Calculated properties

| formula | space group | theory | volume [Å³/atom] |
|---|---|---|---|
| Be3 Se2 Te4 Zn3 | P1 | r2SCAN+D3(BJ)-ATM+SOC | 23 |